Calculated properties

1. monoclinic PuRb₂O₂Br₄ in C2/m, monoclinic: r2SCAN+U total magnetic moment per atom 0.22 Bohr magnetons per atom